According to r²SCAN+rVV10, InAgBa4I2 in P2/m has a unit cell volume of 351.3 Å³ and a number of atoms in the cell of 8.
At the DFT-PBEsol level, NiSrP in P-6m2 shows a unit cell volume (Z = 1) of 57.92 Å³ and a volume per atom of 19.31 Å³.
At the DFT-r2SCAN level, CaPO3 in P2_1/c shows a unit cell volume (Z = 4) of 307.2 Å³.
According to vdW-DF, TiNbS4 in P-1 has a unit cell volume of 127.6 Å³ and a number of formula units Z of 1.
According to PET-MAD-S 1.6 (machine-learned potential), La2NP in R-3m has a unit cell volume (hexagonal axes, Z = 3) of 264.0 Å³.
According to DFT-r2SCAN, WNbC2 in P-6m2 has a unit cell volume of 43.88 Å³, a number of formula units Z of 1 and a volume per atom of 10.97 Å³.
At the DFT-r2SCAN level, GaNaSe2 in I-42d shows a unit cell volume (Z = 4) of 423.4 Å³ and a volume per atom of 26.46 Å³.
According to DFT-PBE, SbGaAlP3 in Imm2 has a unit cell volume of 287.8 Å³ and a number of formula units Z of 2.
According to MACE-MPA-0+D3(BJ) (machine-learned potential), Al8As7Sb in R3 has a unit cell volume (hexagonal axes) of 1036 Å³ and a number of atoms in the cell of 48.
At the r²SCAN+U level, V4Mn3Ni3O16 in C222_1 shows a unit cell volume of 1174 Å³ and a number of formula units Z of 4.
At the DFT-PBEsol level, PbCdNaSb in F-43m shows a unit cell volume of 437.0 Å³ and a number of formula units Z of 4.
According to DFT-PBE, Sc5AlN6 in C2/m has a unit cell volume of 265.8 Å³ and a number of atoms in the cell of 24.
At the DFT-r2SCAN level, NaNdTiO4 in P4/nmm shows a unit cell volume of 180.5 Å³ and a number of formula units Z of 2.
At the DFT-r2SCAN level, In3PAsSb in P3m1 shows a unit cell volume of 178.2 Å³ and a number of atoms in the cell of 6.
At the PBE+U level, cubic perovskite SnPbO3 in Pm-3m shows a unit cell volume (Z = 1) of 70.25 Å³ and a volume per atom of 14.05 Å³.
According to DFT-r2SCAN, WPd4Ag in Pmmm has a unit cell volume of 91.50 Å³ and a number of atoms in the cell of 6.